First-principles data

crystal, symmetry, theory, result
V5O9, P-1, r2SCAN, cell volume V (14 atoms) 151.2 Å³
CuP3Se2S6, P21212, r2SCAN, unit cell volume (24 atoms) 558.7 Å³
BeGe2P2, P-4m2, r2SCAN+rVV10, volume of the conventional unit cell 367.4 Å³; number of atoms in the cell 20; volume per atom 18.37 Å³
SnHg3Se2Te2, Fmm2, HSE06, unit-cell volume (32 atoms) 865.4 Å³
Pt3Si, Pnma, PET-OMat-S (machine-learned potential), unit cell volume 242.5 Å³; number of atoms in the cell 16
Zn4SSeTe2, P4mm, MACE-MPA-0 (machine-learned potential), unit cell volume 177.7 Å³; number of formula units Z 1
cubic Laves phase GdRh2, -, rev-vdW-DF2, unit cell volume 425.3 Å³; number of formula units Z 8; volume per atom 17.72 Å³
LaHfRh2, P4/mmm, PBEsol, unit cell volume 76.99 Å³; number of atoms in the cell 4
TaTe4, P4/mcc, PBE, unit cell volume 310.9 Å³; number of formula units Z 2; volume per atom 31.09 Å³
TiMo, Cmmm, MACE-MPA-0 (machine-learned potential), unit cell volume 63.94 Å³; number of formula units Z 2; volume per atom 15.98 Å³
Cs(PF6)Ne2, Fm-3m, r2SCAN0, unit cell volume 772.0 Å³; number of atoms in the cell 40; volume per atom 19.30 Å³
Zr2WTa3, R-3m, vdW-DF2, "cell volume (hexagonal axes, Z = 3) 379.5 Å³"